Simulation summary

Task: estimate the LDA+U result for LiFeSnPbO<sub>6</sub> (No. 146) (remark: doubtful: it includes the strain energy of another functional's geometry).
Answer: LiFePb<sub>2</sub>O<sub>6</sub>–LiFeSn<sub>2</sub>O<sub>6</sub> mixing energy (R3 endmembers as reference) 56.95 meV per atom